When HfZr4Cu in P4/mmm is calculated with DFT-HSE06, the energy of formation is 0.00 eV/atom. When τ-boride Co20Ti3B6 is calculated with DFT-r2SCAN, the energy of formation is -0.27 eV/atom.